First-principles data

Q: What does DFT-r2SCAN give for Ti2NiZn2 (P4/nmm)?
A: The shear modulus is 59.7 GPa, the Young's modulus is 155 GPa, the Poisson ratio is 0.30, the density is 6.67 g/cm³, the hydrostatic bulk modulus is 128 GPa and the universal anisotropy index is 1.4.

Q: What does r2SCAN+U give for orthorhombic MnCo2ZnO4 (Pmc21, No. 26)?
A: The shear modulus is 34 GPa and the Young's modulus is 95 GPa.

Q: What does r2SCAN+rVV10 give for monoclinic LaCa2SrTe4 (P2/m, No. 10)?
A: The shear modulus is 26.4 GPa, the Young's modulus is 66.1 GPa, the Poisson ratio is 0.25, the density is 5.08 g/cm³, the hydrostatic bulk modulus is 44.5 GPa and the universal anisotropy index is 1.4.

Q: What does r2SCAN+rVV10 give for orthorhombic BiMgBa2Sb (Cmc21, No. 36)?
A: The shear modulus is 17.4 GPa, the Young's modulus is 44.0 GPa, the Poisson ratio is 0.26, the density is 5.39 g/cm³, the hydrostatic bulk modulus is 30.0 GPa and the universal anisotropy index is 0.87.

Task: estimate the DFT-r2SCAN result for orthorhombic LaC6N9 (Cmcm, No. 63).
Answer: shear modulus 13.6 GPa, Young's modulus 35.3 GPa, Poisson ratio 0.30, density 2.31 g/cm³, hydrostatic bulk modulus 20.7 GPa and universal anisotropy index 2.9

In experiments on NiSi (Pnma), the Young's modulus is 132 GPa (average in polycrystalline thin film).
Task: estimate the DFT-r2SCAN result for MnP-type NiSi (Pnma).
Answer: shear modulus 93 GPa and Young's modulus 239 GPa

Task: estimate the DFT-r2SCAN result for orthorhombic Al2PtCe (Cmcm, No. 63).
Answer: shear modulus 45.3 GPa, Young's modulus 115 GPa, Poisson ratio 0.27, density 7.79 g/cm³, hydrostatic bulk modulus 79.8 GPa and universal anisotropy index 0.69

Q: What does DFT-r2SCAN give for orthorhombic CuNi2Hf2 (Immm, No. 71)?
A: The shear modulus is 56.9 GPa, the Young's modulus is 153 GPa, the Poisson ratio is 0.35, the density is 11.9 g/cm³, the hydrostatic bulk modulus is 166 GPa and the universal anisotropy index is 0.46.

Q: What does DFT-r2SCAN give for cubic AlCo2Si3 (Pn-3m, No. 224)?
A: The shear modulus is 75 GPa and the Young's modulus is 197 GPa.

Task: estimate the DFT-r2SCAN result for Ni2TiSi (Fm-3m).
Answer: shear modulus 40 GPa and Young's modulus 113 GPa

Task: estimate the DFT-r2SCAN result for orthorhombic AlInO3 (Pnma, No. 62).
Answer: shear modulus 118 GPa and Young's modulus 300 GPa

Q: What does DFT-r2SCAN give for Y5Pd4Cu (P4/mmm)?
A: The shear modulus is 33.1 GPa, the Young's modulus is 88.6 GPa, the Poisson ratio is 0.34, the density is 7.28 g/cm³, the hydrostatic bulk modulus is 91.8 GPa and the universal anisotropy index is 0.02.

Task: estimate the DFT-r2SCAN result for monoclinic Fe2B3 (P21/m, No. 11).
Answer: shear modulus 179 GPa and Young's modulus 436 GPa

Task: estimate the DFT-r2SCAN result for triclinic V3PdS6 (P-1, No. 2).
Answer: shear modulus 34.3 GPa, Young's modulus 87.6 GPa, Poisson ratio 0.28, density 4.33 g/cm³, hydrostatic bulk modulus 62.1 GPa and universal anisotropy index 1.2

Q: What does DFT-r2SCAN give for tetragonal Ga8CuSc2 (P4/mmm, No. 123)?
A: The shear modulus is 36 GPa and the Young's modulus is 96 GPa.

Q: What does DFT-r2SCAN give for orthorhombic PtMn3Ti4 (Pmmm, No. 47)?
A: The shear modulus is 78 GPa.